Calculated properties

Ti2ZnAl3 [Cmmm, orthorhombic]; r²SCAN; reflectivity for light of wavelength 450 nm 47 %; reflectivity for light of wavelength 550 nm 55 %; reflectivity for light of wavelength 633 nm 56 %; reflectivity for light of wavelength 650 nm 56 %
Mg2RhIn5 [Cmcm, orthorhombic]; r²SCAN; reflectivity for light of wavelength 450 nm 72 %; reflectivity for light of wavelength 550 nm 75 %; reflectivity for light of wavelength 633 nm 75 %; reflectivity for light of wavelength 650 nm 75 %
Mg4Au3Bi [R-3m]; r²SCAN; reflectivity for light of wavelength 450 nm 70 %; reflectivity for light of wavelength 550 nm 73 %; reflectivity for light of wavelength 633 nm 76 %; reflectivity for light of wavelength 650 nm 77 %
Zr2Cu3Ga [Fmmm, orthorhombic]; r²SCAN; reflectivity for light of wavelength 450 nm 48 %; reflectivity for light of wavelength 550 nm 58 %; reflectivity for light of wavelength 633 nm 59 %; reflectivity for light of wavelength 650 nm 59 %
Au4Al [P213, cubic]; r²SCAN; reflectivity for light of wavelength 450 nm 66 %; reflectivity for light of wavelength 550 nm 68 %; reflectivity for light of wavelength 633 nm 70 %; reflectivity for light of wavelength 650 nm 70 %
La5TaN6 [C2/m, monoclinic]; r²SCAN; reflectivity for light of wavelength 450 nm 26 %; reflectivity for light of wavelength 550 nm 22 %; reflectivity for light of wavelength 633 nm 19 %; reflectivity for light of wavelength 650 nm 19 %
LaMg9Zn2 [I41/amd]; r²SCAN; reflectivity for light of wavelength 450 nm 68 %; reflectivity for light of wavelength 550 nm 74 %; reflectivity for light of wavelength 633 nm 75 %; reflectivity for light of wavelength 650 nm 75 %
GdYbCd2 [Fm-3m, cubic]; r²SCAN; reflectivity for light of wavelength 450 nm 50 %; reflectivity for light of wavelength 550 nm 53 %; reflectivity for light of wavelength 633 nm 49 %; reflectivity for light of wavelength 650 nm 49 %